{"formula": "I₅InPb₂", "sg": "I4/mcm, no. 140", "xc": "r2SCAN+rVV10", "density [g/cm³]": 6.53, "energy above competing phases [meV/atom]": 16, "cohesive energy [eV/atom]": 2.68}
{"formula": "H₇Hf₄", "sg": "P-42m, no. 111", "case": "without spin polarization", "xc": "DFT-r2SCAN", "density [g/cm³]": 11.65, "cohesive energy [eV/atom]": 4.33, "states at Fermi level [per eV per atom]": 0.238}
{"formula": "BaCaTi2O6", "sg": "I4mm", "xc": "DFT-r2SCAN", "density [g/cm³]": 4.92, "cohesive energy [eV/atom]": 6.43}
{"formula": "AuF₈K₂Mn", "sg": "C2/m, no. 12", "xc": "r2SCAN+U+rVV10", "density [g/cm³]": 4.30, "energy above competing phases [meV/atom]": 38}
{"formula": "molybdenum dihydride", "sg": "P6₃mc, no. 186", "xc": "DFT-PBE", "density [g/cm³]": 7.77, "energy above competing phases [meV/atom]": 59, "cohesive energy [eV/atom]": 3.56, "states at Fermi level [per eV per atom]": 0.29}
{"formula": "PtSiTa₄", "sg": "P4/mcc, no. 124", "xc": "DFT-PBE", "density [g/cm³]": 15.36, "energy above competing phases [meV/atom]": 61, "cohesive energy [eV/atom]": 7.58, "states at Fermi level [per eV per atom]": 0.94}
{"formula": "NaTCM", "sg": "R-3c, no. 167", "xc": "DFT-r2SCAN", "density [g/cm³]": 1.68, "energy above competing phases [meV/atom]": 322, "cohesive energy [eV/atom]": 5.60}
{"formula": "NNbS₄", "sg": "P-1, no. 2", "xc": "vdW-DF-cx", "density [g/cm³]": 2.88}